Computed values

Compound  Symmetry  Functional  Result
CuP3Si2  Cc, No. 9  HSE06+D3  cell volume 415.0 Å³; number of atoms in the cell 24; volume per atom 17.29 Å³
NaTiS2  P-3m1  PBEsol  cell volume 70.34 Å³; number of atoms in the cell 4
Nb2P4TaW  Pmm2, No. 25  HISS  cell volume (8 atoms) 120.8 Å³
stannite Ag2S4SnZn  -  r²SCAN0  cell volume 365.4 Å³; number of formula units Z 2
ScAl3N4  Cm  r2SCAN  cell volume 362.4 Å³; number of formula units Z 4
AsIn2P2Sc  P-6m2, No. 187  LDA  cell volume 158.9 Å³; number of atoms in the cell 6; volume per atom 26.48 Å³
LuNiSi3  Cmmm, No. 65  vdW-DF3-opt2  cell volume (20 atoms) 317.0 Å³
AgInSSe  I212121, No. 24  HSE06  cell volume (Z = 4) 423.2 Å³